Li3NiOF3 in P4/mmm
functional: hybrid DFT (HSE06)
theoretical Eg^dir: 4.71 eV

YLaTeS in R3m, #160
functional: r2SCAN+rVV10
−ε1/ε2 at 633 nm: 0.67
solar absorptivity of the opaque material: 54 %
daylight transmittance of a 10 nm film: 65 %
bandwidth of hyperbolic dispersion: 0.00 eV
⟨ε2^inter⟩ (800–2500 nm): 29

LiTl2NpCl6 in P21/c
functional: r2SCAN+U
E_hull: 39 meV/atom
D_calc: 5.09 g cm⁻³

tetragonal terbium orthophosphate, Mg on the Tb site (Mg_Tb)
functional: r2SCAN with HSE06 band edges
remark: further charges may be stable
0–0 transition energy for electron capture starting from charge state 0: 6.52 eV
reorganization energy for electron capture by the q = 0 defect: 1.19 eV
mean phonon energy ħω for electron capture at q = 0: 76 meV
HR factor S, lower limit (e⁻ capture, charge state 0): 15.8
classical CC-diagram barrier to nonradiative electron trapping by a defect of charge 0: 5.96 eV
PL peak position for radiative electron capture by the 0 charge state: 5.33 eV

RuAl(100)/Cu2ZnGeTe4(001) junction
functional: r2SCAN+rVV10
minimum distance across the interface d_min: 2.41 Å
interface dipole (ID): -0.631 eV

Cd2RaP2 in P-3m1, #164
functional: r2SCAN+rVV10
energy offset between the first and second valence bands: 0.00 eV

Al4InN5 in Cc, #9
functional: hybrid DFT (HSE06)
V/N: 11.2 Å³ per atom

Rh7Ce3Sb4 in C2/m, #12
functional: DFT (r2SCAN)
D_calc: 9.83 g cm⁻³
decomposition energy ΔEd (compound minus competing phases): 19 meV/atom
cohesive energy (E_coh): 5.13 eV per atom
DOS at the Fermi level: 0.80 per eV per atom